According to DFT-PBEsol, tetragonal lutetium vanadium selenide (LuVSe$_{4}$) in I4$_{1}$/amd has a lowest optical phonon at the zone centre (negative if imaginary) of -34.22 cm⁻¹.